Simulation summary

r²SCAN predicts that Sr$_2$Cu$_2$S$_3$ (C2/m, monoclinic) (evaluated at temperature T = 300 K) has a median velocity of phonons carrying heat along the best-conducting direction of 1.9 km/s and a median τ$_{ph}$ (heat carriers, highest-κ direction) of 7.6 ps.
r2SCAN+rVV10 predicts that YPaS$_4$ (C2/m, monoclinic) (evaluated at temperature T = 300 K) has a median velocity of phonons carrying heat along the best-conducting direction of 2.5 km/s and a median τ$_{ph}$ (heat carriers, highest-κ direction) of 15 ps.
r²SCAN gives CaV$_2$O$_6$ (C2/m, monoclinic) (evaluated at temperature T = 300 K) a median velocity of phonons carrying heat along the best-conducting direction of 2.9 km/s and a median τ$_{ph}$ (heat carriers, highest-κ direction) of 1.2 ps.
r2SCAN+rVV10 predicts that Cs$_2$PdAs$_2$ (Cmcm, orthorhombic) (evaluated at temperature T = 300 K) has a median velocity of phonons carrying heat along the best-conducting direction of 0.99 km/s and a median τ$_{ph}$ (heat carriers, highest-κ direction) of 5.9 ps.
r2SCAN+U predicts that NiAsO$_4$ (I4$_1$md, tetragonal) (evaluated at temperature T = 300 K) has a median speed of heat-carrying phonons along the lowest-κ direction of 2.9 km/s and a median lifetime of phonons carrying heat along the worst-conducting direction of 6.1 ps.
r2SCAN+rVV10 predicts that BiAlS$_3$ (P2$_1$/c, monoclinic) (evaluated at temperature T = 300 K) has a median velocity of phonons carrying heat along the best-conducting direction of 1.4 km/s and a median τ$_{ph}$ (heat carriers, highest-κ direction) of 18 ps.
r²SCAN gives SrPtRuO$_6$ (P312, trigonal) (evaluated at temperature T = 600 K) a median velocity of phonons carrying heat along the best-conducting direction of 2.0 km/s and a median τ$_{ph}$ (heat carriers, highest-κ direction) of 4.1 ps.
r2SCAN+U predicts that bartelkeite (PbFeGe$_3$O$_7$(OH)$_2$·H$_2$O) (evaluated at temperature T = 300 K) has a v$_{median}$ of heat-carrying phonons of 2.4 km/s.
r²SCAN gives KCuNpS$_3$ (Cmcm, orthorhombic) (evaluated at temperature T = 300 K) a median speed of heat-carrying phonons along the lowest-κ direction of 1.2 km/s and a median lifetime of phonons carrying heat along the worst-conducting direction of 22 ps.
r²SCAN gives BiGaCr$_2$S$_6$ (P2$_1$/m, monoclinic) (evaluated at temperature T = 300 K) a median speed of heat-carrying phonons along the lowest-κ direction of 1.8 km/s and a median lifetime of phonons carrying heat along the worst-conducting direction of 57 ps.
r2SCAN+rVV10 predicts that K2NaGaP2 (Ibam) (at 300 K) has a median speed of heat-carrying phonons along the lowest-κ direction of 1.5 km/s and a median lifetime of phonons carrying heat along the worst-conducting direction of 11 ps.
r²SCAN predicts that BaCa$_2$Y$_6$O$_{12}$ (P-6, hexagonal) (evaluated at temperature T = 300 K) has a median velocity of phonons carrying heat along the best-conducting direction of 2.4 km/s and a median τ$_{ph}$ (heat carriers, highest-κ direction) of 2.3 ps.
r²SCAN gives AuInS (P2$_1$/c, monoclinic) (evaluated at temperature T = 600 K) a median speed of heat-carrying phonons along the lowest-κ direction of 0.95 km/s and a median lifetime of phonons carrying heat along the worst-conducting direction of 43 ps.
r2SCAN+rVV10 predicts that AsO$_2$ (Pnma, orthorhombic) (evaluated at temperature T = 300 K) has a median speed of heat-carrying phonons along the lowest-κ direction of 1.8 km/s and a median lifetime of phonons carrying heat along the worst-conducting direction of 12 ps.
r2SCAN+U gives α-SrCr$_2$O$_4$ (evaluated at temperature T = 300 K) a median speed of heat-carrying phonons along the lowest-κ direction of 2.8 km/s and a median lifetime of phonons carrying heat along the worst-conducting direction of 14 ps.
r2SCAN+rVV10 predicts that Sb2AsSe2 (C2/m) (at 300 K) has a median speed of heat-carrying phonons along the lowest-κ direction of 1.1 km/s and a median lifetime of phonons carrying heat along the worst-conducting direction of 23 ps.